Computed values

| compound | space group | theory | MLIP harmonic CV(298 K) [J/(mol K)] |
|---|---|---|---|
| Ba6Pt2TlBi | Amm2 | a learned potential, harmonic, at constant volume, without any electrons' part, on a structure that the potential relaxed and DFT didn't | 247 |
| Ag2CdSnTe4 | I-42m | a learned potential, harmonic, at constant volume, without any electrons' part, on a structure that the potential relaxed and DFT didn't | 194.4 |
| HfAgSn2 | P4/nmm | PET-MAD, harmonic, at constant volume, on a structure that the potential relaxed and DFT didn't | 97.2 |
| Ca2Y2O5 | Pbam | PET-MAD, harmonic, at constant volume, on a structure that the potential relaxed and DFT didn't | 186.3 |